DFT results

DFT (r2SCAN) predicts that O₄Pd₂Zn [I4₁/amd] has a theoretical band gap of 0.1 eV.